Calculated properties

Calculations on intermetallic FePd6Mn [P4/mmm] with PBEsol yield a magnetic moment of 8.72 μB/formula unit. Calculations on praseodymium nickel oxide (PrNiO3) [R-3c] with PBEsol+SOC yield a magnetic moment of 1.79 μB/formula unit. Calculations on rhodium titanium oxide (RhTi23O48) [Cm] with r2SCAN+U (remark: the magnetic order is undecided) yield a magnetic moment of 1.00 μB/formula unit. Calculations on TiPoO4 [C2/c] with r2SCANh yield a magnetic moment of 0.00 μB/formula unit. With r2SCAN, we obtain for HfCrSb2 [P-3m1] (remark: not the ground state) a magnetic moment of 3.09 μB/formula unit. With r2SCAN, we obtain for TaIr5P [P4/mmm] a magnetic moment of 0.00 μB/formula unit. Calculations on KTlH2S2 [I4/m] with r2SCAN yield a magnetic moment of 0.00 μB/formula unit. Calculations on iron palladium platinum telluride (Fe2PdPtTe8) [C2/m] with LDA (remark: another spin order may be lower) yield a magnetic moment of 1.29 μB/formula unit. With r2SCAN+rVV10, we obtain for Sc(OH)2Br [Pna21] a magnetic moment of 0.00 μB/formula unit. With r2SCAN+rVV10, we obtain for P2Te3 [Cm] a magnetic moment of 0.00 μB/formula unit. Calculations on Sr6BiFe(BO3)6 [R-3] with r2SCAN+U yield a magnetic moment of 5.00 μB/formula unit. With PBEsol, we obtain for L12-ordered Pt3Ni (remark: other calculations of this phase find no net moment) a magnetic moment of 0.99 μB/formula unit.